DFT results

formula	symmetry	case	theory	remark	result
Ga₃Rh₄Ni	R-3m	-	r2SCAN	-	Ni atomic magnetic moment μ(Ni) 0.97 μB
Hg2Zn6S7Se	P3m1	-	r2SCAN	-	electron effective mass m* 0.16 mₑ
Cu₃LaO₄	Pm-3n	-	r2SCAN	-	net magnetization 0.00 Bohr magnetons per atom
MoNbS₃Se	-	free-standing 2D crystal	r²SCAN+SOC	doubtful	WF 5.97 eV
Hg8SeTe7	Fmm2	-	MACE-MPA-0 (machine-learned potential)	-	average volume per atom 36.3 Å³/atom
MgCuP₂O₇	P-1	-	r²SCAN+U	-	Néel transition temperature 8.8 K; mean-field critical temperature 16 K; TCW -15 K; bandwidth of the spin-wave dispersion 8.6 meV; maximum magnon propagation speed 6.5 km/s; magnon velocity (minimum) 0.77 km/s
Co3Ir2	C2/m	-	r2SCAN	-	small-sphere absorption in water over the 400–700 nm range 9.7 μm²/μm³; small-sphere absorption in water over the 700–1350 nm range 3.6 μm²/μm³
eta-Ni₂W₄C	-	-	r2SCAN	-	elastic constant C11 554 GPa; elastic constant C12 217 GPa; elastic constant C44 146 GPa